BaTiTa<sub>3</sub>Nb<sub>4</sub>O<sub>14</sub> (Pmc2<sub>1</sub>), gap: HSE06, wavelength: 248, period: 100, width: 30, height: 150
functional: r2SCAN with the gap of HSE06, with independent particles
film's refractive index n at 248 nm: 2.67
film's extinction coefficient k at 248 nm: 0.70